Calculated properties

Crystal, Symmetry, Theory, Volume of the conventional unit cell (12 atoms) [Å³]
MnNi2Co3, No. 12, MEAM (force field), 133.9